Computed values

Hg₂PoTe (P4/mmm), +3% strain applied along the [110] axis
functional: r²SCAN
remark: doubtful
energy relative to the unstrained cell: 5.078 meV/atom